Calculated properties

Formula; Symmetry; Method; Result
hexagonal Sr7H12Br2; #174; DFT-r2SCAN; "cell volume 350.1 Å³; number of formula units Z 1; volume per atom 16.67 Å³"
tetragonal PtCu3Al4; #123; SOGGA; "cell volume 106.3 Å³; number of atoms in the cell 8"